{"compound": "V₃LaO₉", "space_group": "No. 20", "method": "HSEsol", "volume of the unit cell (52 atoms) [Å³]": 827.3}
{"compound": "Li2ICl", "space_group": "P4/mmm", "method": "r²SCAN", "cell volume V [Å³]": 89.00, "number of atoms in the cell": 4}
{"compound": "W₂AmNaO₈", "space_group": "No. 82", "method": "r²SCAN", "volume of the conventional unit cell [Å³]": 317.5, "number of atoms in the cell": 24}
{"compound": "BiAgP₂Se₆", "space_group": "No. 148", "method": "optB88-vdW", "unit cell volume (hexagonal axes) [Å³]": 1567, "number of atoms in the cell": 60}
{"compound": "Hf4Bi7Sb", "space_group": "I-42m", "method": "PET-MAD-S 1.6 (machine-learned potential)", "cell volume (Z = 2) [Å³]": 638.5}
{"compound": "In₄BAsP₂Sb₂", "space_group": "No. 8", "method": "PET-MAD-S 1.6+D3(BJ) (machine-learned potential)", "unit cell volume [Å³]": 511.9, "number of formula units Z": 2}
{"compound": "TiC", "space_group": "No. 71", "method": "PET-OMAD-S (machine-learned potential)", "volume of the unit cell [Å³]": 39.56, "number of formula units Z": 2, "volume per atom [Å³]": 9.891}
{"compound": "HfAlC", "space_group": "Pmma", "method": "GGA-PBEsol", "unit cell volume [Å³]": 1055, "number of formula units Z": 26, "volume per atom [Å³]": 13.52}